Computed values

Bi$_3$InTe$_6$ (R3m), (0001) surface plane
functional: band alignment in G0W0 (on r²SCAN's bands)
remark: from the mean of two unlike faces
surface ionisation energy by G0W0 at the most stable face: 5.79 eV
surface electron affinity by G0W0: 5.25 eV